Computed values

compound  space group  system  experimental value  method  remark  result
α-chromium(III) oxyhydroxide  R3̄m, #166  start: HSE06  -  DFT (HSE06)  -  HSE06 starting-point band gap for G0W0 4.81 eV
AgZn2  I4/mcm  -  -  PBE  -  density of states within about 0.2 eV of the Fermi energy 0.302 states/eV per atom
AlB2-type niobium diboride  P6/mmm, #191  at a pressure of 2 GPa  -  PET-OMAD-S (machine-learned potential)  -  volume 9.0 Å³ per atom
Li3Fe5S8  P1  -  -  r2SCAN+rVV10  -  volume 19.3 Å³ per atom
Cu3 Li1 O2  Ibam, #72  -  -  r2SCAN  -  density ρ 5.81 g cm⁻³; E_compound − E_competing phases 13 meV/atom; cohesive energy E_c 4.06 eV/atom
Nb1 S2 Sb1  P6₃/mmc, #194  -  -  r2SCAN+rVV10  -  flat-surface solar absorptance 45 %; −Re(ε)/Im(ε) at a wavelength of 633 nm 0.06; reflectance at 633 nm 52 %; visible light transmission (VLT) at 10 nm film thickness 33 %; reflectance difference between polarizations at 633 nm 12 points; intermediate-to-maximum principal plasma frequency ratio 1
platinum (Pt)  Fm3̄m, #225  at a pressure of 3 GPa  Pt (Fm-3m) at ambient pressure: plasma energy = 5.1 eV  PBE  -  density of states within about 0.2 eV of the Fermi energy 1.862 states/eV per atom; average electron speed at the Fermi level 4.160 10⁵ m/s; directionally averaged bare plasma frequency 8.622 eV; orientationally averaged ρλ figure of merit 3.550 10⁻¹⁶ Ω m²
Al3 Au3 Zr10  Fmm2, #42  -  -  LDA  -  E_f -0.45 eV/atom
PbHfO3  R3m  -  -  r2SCAN  -  max. k_t² 14.2 %; highest longitudinal piezoelectric charge constant 25.5 pC/N; maximum longitudinal piezoelectric constant e_33 3.70 C/m²; largest g_33 over all crystal orientations 53.8 mV m/N; hydrostatic piezoelectric charge coefficient 9.4 pC/N; largest shear piezoelectric strain constant 56.6 pC/N
Al2 Co1 Ni1  P4/mmm, #123  -  -  PBE  doubtful  unit cell dimension c 5.689 Å
Mo1 Sb1  P6̄m2, #187  -  -  PBEsol  -  volume 19.3 Å³ per atom
selenium(IV) oxide (SeO₂)  Pmc2₁, #26  -  SeO2 (selenolite, tetragonal, P42/mbc): density = 4.161 g/cm³ (299 K, X-ray diffraction)  r2SCAN  -  density ρ 4.16 g cm⁻³; cohesive energy E_c 3.43 eV/atom
zinc-blende aluminium arsenide  -  -  C44 = 59.9 GPa (zinc blende, 77 K), Poisson's ratio = 0.3 (zincblende), microindentation hardness = 5 GPa (sphalerite, 50 g load), longitudinal speed of sound = 5.7 km/s (approximate, derived from GaAs/AlAs superlattice line frequencies with elastic model, along growth axis, Raman folded acoustic phonons), Debye temperature = 417 K (cubic, 300 K)  PBEsol  -  c44 51.33 GPa; Poisson's ratio ν_H in the Hill approximation 0.269; Vickers hardness (empirical model) 5.978 GPa; longitudinal sound velocity v_l (polycrystalline) 5.819 km s⁻¹; speed of sound (shear waves, polycrystal) 3.273 km s⁻¹; Debye temperature from elastic wave velocities 381.8 K
YInN2  P-4m2  -  -  LDA  -  E_f -0.98 eV/atom
fluorite-type platinum dialuminide  Fm3̄m, #225  -  band gap = 0 eV (a metal, no gap)  revPBE  -  calculated band gap 0.00 eV
ordered chalcopyrite zinc tin diphosphide  -  -  density = 4.527 g/cm³ (chalcopyrite, X-ray)  r2SCAN  -  density ρ 4.52 g cm⁻³; E_compound − E_competing phases -27 meV/atom; cohesive energy E_c 3.15 eV/atom